According to PET-OMAD-S (machine-learned potential), LaCuAuGe$_{2}$ (I$\bar{4}$m2) has a unit cell volume (Z = 2) of 190.1 Å³.

According to r²SCAN, monoclinic HfO$_{2}$ has a unit cell volume of 138.4 Å³, a number of atoms in the cell of 12 and a volume per atom of 11.53 Å³.

At the r2SCAN+rVV10 level, PtCuZn$_{2}$ (I4/mmm) shows a unit cell volume of 105.8 Å³ and a number of formula units Z of 2.

According to r²SCAN, Ta4CN3 (Fdd2) has a unit cell volume of 698.9 Å³ and a number of formula units Z of 8.

According to r²SCAN, Na5US5 (C2/m) has a unit cell volume (Z = 2) of 535.7 Å³ and a volume per atom of 24.35 Å³.

At the r2SCAN+U level, Pb$_{2}$FeO$_{5}$ (Cmcm) shows a unit cell volume (32 atoms) of 478.1 Å³.

At the r²SCAN level, CeAuZn (Pnma) shows a unit cell volume (12 atoms) of 263.3 Å³ and a volume per atom of 21.94 Å³.

According to B3LYP, Ca15Sn16RuO48 (R3) has a unit cell volume (hexagonal axes, 240 atoms) of 3259 Å³.

At the WC level, Ba$_{5}$P$_{2}$OSe (P4/mmm) shows a unit cell volume of 296.2 Å³ and a number of formula units Z of 1.

According to LDA, TiCu$_{2}$Sb (P4/mmm) has a unit cell volume (4 atoms) of 58.49 Å³ and a volume per atom of 14.62 Å³.

According to GGA-PBEsol, Pr$_{2}$Zr$_{2}$O$_{5}$S$_{2}$ (I4/mmm) has a unit cell volume of 374.7 Å³, a number of formula units Z of 2 and a volume per atom of 17.03 Å³.

According to r²SCAN, Pb$_{3}$SiO$_{6}$ (R$\bar{3}$) has a unit cell volume (hexagonal axes) of 374.5 Å³ and a number of formula units Z of 3.

According to r2SCAN+rVV10, ordered Hg$_{0.4}$Cd$_{0.4}$Zn$_{0.2}$Te (I$\bar{4}$m2) has a unit cell volume of 665.6 Å³ and a number of atoms in the cell of 20.

At the LDA level, MgAg$_{4}$Sn (F$\bar{4}$3m) shows a unit cell volume (Z = 4) of 440.8 Å³.

According to GGA-PBEsol, MgBe$_{2}$P$_{2}$ (P$\bar{3}$m1) has a unit cell volume of 70.26 Å³ and a number of formula units Z of 1.

At the GGA-PBEsol level, cubic ZrOS shows a unit cell volume of 183.0 Å³ and a number of atoms in the cell of 12.